First-principles data

Compound & Space group & System & Theory & Remark & Trapping energy [eV] \\
\hline
GaZnAsS & No. 160 & excess electron self-trapped as a small polaron & DFT (r2SCAN) & no self-trapped carrier was found & 0.00 \\